Simulation summary

With self-consistent phonons (a learned potential corrected by r2SCAN+U, on DFT's structure as the potential relaxed it when warm), we obtain for Mn3FeO4 (space group C2/m) (temperature: 300) a vibrational contribution to the free energy at room temperature from SCPH with an r2SCAN+U-corrected interatomic potential of 18.5 meV/atom, a phonon entropy Sph(300 K) within SCPH (MLFF corrected to r2SCAN+U) of 182.4 J/(mol K), an onset temperature of phonon stability by SCPH using a machine-learned potential corrected to r2SCAN+U of 0.0 K and an anharmonicity measure σ without zero-point motion at room temperature from SCPH with an r2SCAN+U-corrected potential of 0.29.